Compound; Space group; Method; Result
ZnBe2B2O6; P-1; r2SCAN+rVV10; "density 3.65 g/cm^3; formation energy with respect to competing phases 57 meV per atom; E_coh per atom 6.12 eV atom⁻¹"
SnCsF3; R-3; rev-vdW-DF2; "density 3.84 g/cm^3; formation energy with respect to competing phases 80 meV per atom"